Calculated properties

- rhombohedral Ag2MnPuO6 [R-3, no. 148]: r2SCAN shifted to the HSE06 gap long-wavelength refractive index 3.35, high-frequency dielectric constant 11.2, index of refraction at 589 nm 2.99, optical birefringence (λ → ∞) 0.247, birefringence (λ = 589 nm) 0.587, direct absorption onset at α = 1 μm⁻¹ 1.16 eV
- trigonal Cs2KSrPb2Po(CO3)2F3 [P3m1, no. 156]: HSE06 hybrid DFT (remark: without spin-orbit coupling) calculated band gap 1.63 eV
- orthorhombic Rb3Mg2Br7 [Cmmm, no. 65]: r2SCAN+rVV10 shifted to the HSE06 gap direct absorption onset at α = 1 μm⁻¹ 4.82 eV, calculated absorption threshold measured from the band-gap energy 0.33 eV, direct absorption onset at α = 10 μm⁻¹ 6.04 eV, α at 589 nm (direct transitions only) 0.00 per μm, ideal solar cell efficiency η (thickness L = 0.5 μm, direct absorption) 0.0 %
- cubic Na2LiCrH6 [Fm-3m, no. 225]: r2SCAN meta-GGA electric field gradient V_zz at H 0.86 ×10²¹ V/m², H quadrupolar asymmetry parameter η_Q 0.00, modulus of the hydrogen nuclear quadrupole coupling e²Qq/h 0.059 MHz, frequency of the uppermost H NQR line 0.044 MHz
- Ta4C3P [R-3m], on the lattice of Zr4C3P: DFT (PBEsol) density of electronic states g(E) within roughly 0.2 eV on either side of the Fermi level 0.446 states/eV per atom, G_Hill 82.39 GPa, isotropic Young's modulus in the Voigt–Reuss–Hill (VRH) scheme 207.5 GPa, elastic tensor component C11 276.6 GPa, elastic tensor component C12 57.35 GPa, elastic tensor component C13 86.70 GPa
- monoclinic In2Sn5Bi2 [C2/m, no. 12]: r2SCAN+rVV10 density of states at the Fermi level with spin-orbit coupling 0.47 per eV per atom
- tetragonal Sr2TaO4 [I4/mmm, no. 139]: r2SCAN meta-GGA NN Ta–O separation 2.00 Å, NN Sr–O separation 2.42 Å
- orthorhombic Zr3O3N2 [Cmc21, no. 36]: r2SCAN meta-GGA distance to the convex hull 67 meV/atom, cohesion energy 7.24 eV atom⁻¹, D_calc 5.05 g/cm³
- tetragonal Ti2Ni2AlSb [I-42d, no. 122]: r2SCAN meta-GGA hole effective mass in the ab plane 2.2 m₀, m_h* along c 2.5 m₀
- 58.2SiO2–24.1B2O3–17.7Li2O glass (mol%): r2SCAN+rVV10 (remark: a learned potential made the glass) average B Born effective charge Z* 2.22 e, average Li Born effective charge Z* 1.05 e, average O Born effective charge Z* -1.59 e, average Si Born effective charge Z* 3.15 e
- cubic Li2NiGa [F-43m, no. 216]: r2SCAN meta-GGA lowest principal resistivity ρ_min at 300 K (phonon scattering only) 8.24 μΩ-cm
- tetragonal Tl3BiCl6 [P42/m, no. 84], conduction-band electrons: HSE06 with spin–orbit coupling Seebeck coefficient α for a doping density of 1e+18/cm³ at 300 K -445 μV K⁻¹, Seebeck coefficient α for a doping density of 1e+19/cm³ at 300 K -256 μV K⁻¹, Seebeck coefficient α for a doping density of 1e+20/cm³ at 300 K -120 μV K⁻¹, Seebeck coefficient α for a doping density of 1e+21/cm³ at 300 K -17 μV K⁻¹